First-principles data

Compound	Symmetry	System	Method	Remark	Result
Zr13Co2	P-1	-	r2SCAN meta-GGA	-	elastic constant (C24) 1.1 GPa; elastic constant (C25) 5.2 GPa; elastic constant (C26) 6.6 GPa; elastic constant (C34) 2.6 GPa; elastic constant (C35) 8.8 GPa; elastic constant (C36) -7.9 GPa
FePt6Cu	Fm-3m	double counting: fixed, bands: r2scan, kelvin: 600	r2SCAN+DMFT at 600 K with a fixed double counting	-	magnetic ions' share of the states at the poorer edge of the gap by DMFT, taken as 0 if there is no gap or a wide band sets it 0.00 %; mean lasting moment of the Fe atoms by DMFT 2.81 μB
perrierite-type Sr4Ti5Si4O22	C2/m	free carriers (electrons)	r2SCAN with spin–orbit coupling	-	Seebeck coefficient at 300 K (doping 1e+18 per cm³) -526 μV/K; Seebeck coefficient at 300 K (doping 1e+19 per cm³) -328 μV/K; Seebeck coefficient at 300 K (doping 1e+20 per cm³) -133 μV/K; Seebeck coefficient at 300 K (doping 1e+21 per cm³) -17 μV/K
Sr2ScWO6	P2_1/c	-	r2SCAN+U	-	mean electron mass 0.89 m_e
YNi4Al8	I4/mmm	-	r2SCAN meta-GGA	-	reflectance (450 nm) 52 %; reflectance (550 nm) 49 %; reflectance (633 nm) 49 %; reflectance (650 nm) 49 %
BaCu2Te2	Fddd	-	r2SCAN+rVV10	-	energy of formation -0.79 eV/atom
Mn3Fe2V(PO4)6	P1	-	r2SCAN+U	-	energy above hull 68 meV/atom; density 3.47 g/cm³
tetragonal InGaP2 (100) [zincblende (110)]/cubic Si (110) interface, coincidence cell 3	-	-	r2SCAN+rVV10	-	work of separation 2.75 J/m²; shortest distance across 2.26 Å; interface dipole -0.01 eV
argutite (germanium(IV) oxide)	-	pair made of an antimony dopant on a germanium site and an antimony dopant on a germanium site	HSE06 hybrid DFT	shallow levels aren't counted	only stable charge 2 e
Sn2P	Cmcm	-	r2SCAN meta-GGA	-	nearest neighbours (Sn–P) 2.72 Å
CoSc2O4	Fd-3m	-	r2SCAN+U	-	Curie Weiss temperature -18 K
Ti2Sn3	Cmce	neutral titanium-site vacancy, site 8f at 0 0.08 0.55, Ti-rich	r2SCAN meta-GGA	-	defect formation energy 1.96 eV
CsDyS4	P4/nbm	cesium-site vacancy	r2SCAN+rVV10 with HSE06 band edges	4f levels left out	transition level above valence band (0/-1) 0.08 eV; transition level below conduction band (0/-1) 1.91 eV
MgSb2F12 (magnesium hexafluoroantimonate)	P-1	-	r2SCAN+rVV10 shifted to the HSE06 gap	-	refractive index at long wavelengths 1.46; electronic permittivity 2.13; refractive index at 589 nm 1.47; birefringence at long wavelengths 0.007; birefringence at 589 nm 0.007; Abbe number 84
Ta3SiTe6	Pnma	-	r2SCAN meta-GGA	-	net moment 0.00 μB/atom
Li2MoOF5	Cm	-	r2SCAN+U	-	quadrupole coupling size (Mo) 0.844 MHz; highest NQR line (Mo) 0.231 MHz; field gradient Vzz (O) -3.90 ×10²¹ V/m²; field gradient's asymmetry (O) 0.07; quadrupole coupling size (O) 2.41 MHz; highest NQR line (O) 0.724 MHz